crystal	system	functional	formation energy with Fermi level at valence band top (charge 0) [eV]	formation energy with Fermi level at valence band top (charge -1) [eV]
orthorhombic Ru2Ge3	Ga substitutional on Ge, site 8d at 0.17 0.07 0.59, in the growth that favours it most	r²SCAN with HSE06 band edges	0.17	0.17